DFT-r2SCAN gives Hf₃ZrSb₂P₂ (space group P3m1, trigonal) a DOS at E_F with SOC of 0.22 per eV per atom.

r2SCAN+rVV10 predicts that WMoSeS₃ (space group P3m1, trigonal) (T = 300 K) has a lattice thermal conductivity of 74 W/(m·K), an isotope-pure lattice thermal conductivity (LTC) of 92 W/(m·K), a lattice contribution to the thermal conductivity with 100 nm grains of 24 W/(m·K), a lattice heat diffusivity of 39 mm²/s, a heat capacity at constant volume (C_v) of 1.91 MJ/(m³ K) and an anharmonic linewidth/frequency (heat-capacity-weighted, %) of 0.19.